First-principles data

DFT-HSE06 run on Ca3Al2As4 (C2/c), Al on As's site, site 8f at 0.11 0.33 0.48 finished: ε(-2/-1) − E_v = 1.17 eV, E_c − ε(-2/-1) = 0.56 eV
r2SCAN+U run on FrMnMo2O8 (C2/m, #12) finished: formation energy from the elements = -2.04 eV/atom
DFT-HSE06 run on K2Fe(PO4)2 (P-3, #147) finished: calculated minimum direct band gap = 0.50 eV
DFT-PBEsol run on ordered Mg3Si0.5Sn0.5 (Amm2, #38) finished: average volume per atom = 21.1 Å3/atom
DFT-r2SCAN run on BaAu12 (I4/mmm, #139) finished: plasma frequency ω_p = 4.78 eV, v_F,rms = 8.55 ×10⁵ m/s, resistivity–mean free path product (ρλ) = 19.6 ×10⁻¹⁶ Ω m², ω_p,min = 4.47 eV, maximum Drude plasma frequency = 4.93 eV, ρλ along the most favorable axis = 19.2 ×10⁻¹⁶ Ω m²
DFT-r2SCAN run on MoPd5Cu4 (P4/mmm) finished: average QTAIM charge of Mo = 0.74 e, average QTAIM charge of Pd = -0.33 e, average QTAIM charge of Cu = 0.23 e
r2SCAN+U+rVV10 run on MnWO4 (C2/c, #15) finished: convex hull distance ΔE_hull = 69 meV/atom, crystal density = 7.34 g/cc; vs experiment: MnWO4 (huebnerite, P2/c): density 7.15 g/cm³
DFT-r2SCAN run on Ag4ZnIn (C2/m, #12) finished: volume-normalised absorption cross-section of a small spherical particle in water over 400–700 nm = 18 μm²/μm³, volume-normalised absorption cross-section of a small spherical particle in water over 700–1350 nm = 2.1 μm²/μm³
DFT-HSE06 run on YRh2B2C (I4/mmm, #139), at 10 GPa finished: calculated energy gap = 0.00 eV
DFT-r2SCAN run on NbIrZn (P-62m) finished: unsigned quadrupole coupling constant (QCC) of Zn = 9.20 MHz, highest nuclear quadrupole resonance frequency of zinc = 2.57 MHz
HSE06+D3 run on HfTeSe4 (C2/m, #12), 2D sheet, 1 layer finished: cleavage energy E_cl = 0.23 J/m²
DFT-r2SCAN run on Pb4Sn4SeTe7 (R3m, #160) finished: formation energy from the elements = -0.40 eV/atom
r2SCAN with HSE06 band edges run on Li3HoSb2 (P-3m1, #164), Ho_{i}, in the growth that favours it most finished: energy of formation for net charge +3 with the electron chemical potential at the VBM = 1.52 eV, energy of formation for net charge +2 with the electron chemical potential at the VBM = 1.60 eV, energy of formation for net charge +1 with the electron chemical potential at the VBM = 1.71 eV, energy of formation for net charge 0 with the electron chemical potential at the VBM = 1.84 eV
DFT-r2SCAN run on ZrCuGeP(112) slab (P4/nmm, #129), P-terminated, with Zr2Cu2Ge2 beneath finished: surface formation energy = 1.34 J/m²
r2SCAN+rVV10 run on Cs2SrInSb2 (Ibam) finished: Sr 4d projected DOS at the Fermi level (states/eV per Sr atom) = 0.17, In 5s projected DOS at the Fermi level (states/eV per In atom) = 0.43, In 5p projected DOS at the Fermi level (states/eV per In atom) = 0.057, Sb 5s projected DOS at the Fermi level (states/eV per Sb atom) = 0.018, Sb 5p projected DOS at the Fermi level (states/eV per Sb atom) = 0.31
r2SCAN with HSE06 band edges run on BAs (110)–RhSn2 interface (remark: this method failed its lab check) finished: n-type SBH = 1.51 eV, p-type SBH = 0.25 eV